{"compound": "Hf₂InC MAX phase(10-10) slab", "system": "top layer In (out of Hf₂In), then 2 Hf (out of Hf₂In) and 2 C", "method": "DFT (r2SCAN)", "specific surface energy [J m⁻²]": 1.92}
{"compound": "Pd1 Ti1 Zr1(011) slab", "space_group": "Amm2", "method": "DFT (r2SCAN)", "specific surface energy [J m⁻²]": 1.79}
{"compound": "AgIn", "space_group": "Pnma", "system": "(100) surface", "method": "DFT (r2SCAN)", "specific surface energy [J m⁻²]": 0.52}
{"compound": "Cs2MnS2", "space_group": "Ibam", "system": "(010) surface", "method": "DFT (r2SCAN)", "specific surface energy [J m⁻²]": 0.15}
{"compound": "B2 O4 Zn1(112) slab", "space_group": "I-4", "method": "DFT (r2SCAN)", "specific surface energy [J m⁻²]": 1.27}
{"compound": "Fe2 Pd5(001) slab", "space_group": "C2/c", "system": "10.5 Å thick film", "method": "HISS", "remark": "doubtful: it includes the strain energy of another functional's geometry", "specific surface energy [J m⁻²]": 1.56}
{"compound": "Al5 Si1 Zr2(11-1) slab", "space_group": "P2₁/m", "method": "DFT (r2SCAN)", "specific surface energy [J m⁻²]": 1.60}
{"compound": "Sc1 Sn2(10-11) slab", "space_group": "P6₂22", "method": "DFT (r2SCAN)", "specific surface energy [J m⁻²]": 0.77}
{"compound": "Ba3 Mg1 O9 Pb1 U1(110) slab", "space_group": "P4/nmm", "method": "DFT (r2SCAN)", "remark": "may be polar", "specific surface energy [J m⁻²]": 0.99}
{"compound": "Ba1 C2 N2 S2(001) slab", "space_group": "C2/c", "method": "DFT (r2SCAN)", "specific surface energy [J m⁻²]": 0.20}
{"compound": "In2SiTe", "space_group": "I-42d", "system": "(211) surface", "method": "DFT (r2SCAN)", "specific surface energy [J m⁻²]": 0.56}
{"compound": "Be2 Mn1(10-11) slab", "space_group": "P6₃/mmc", "system": "top layer half a layer of Be, then 2 Be", "method": "DFT (r2SCAN)", "specific surface energy [J m⁻²]": 2.82}